DFT results

compound; symmetry; case; functional; remark; relaxation energy (hole capture at charge 0) [eV]; mean phonon energy (hole capture at charge 0) [meV]; lower bound on the Huang Rhys factor (hole capture at charge 0); emission peak if radiative (hole capture at charge 0) [eV]; emission width at 300 K (hole capture at charge 0) [eV]
Ca2ScSbO6; P21/c; W on Sb's site; r2SCAN with HSE06 band edges; further charges may be stable; 1.01; 89; 11.3; 3.22; 0.73